Simulation summary

Q: What does r²SCAN+U give for Ba4CoOs2O12 in R-3m?
A: The zz component of the Co electric-field-gradient tensor in its principal axis system is 9.31 ×10²¹ V/m², the η_Q(Co) is 0.00, the modulus of the cobalt nuclear quadrupole coupling e²Qq/h is 94.6 MHz and the highest-frequency Co NQR line is 20.3 MHz.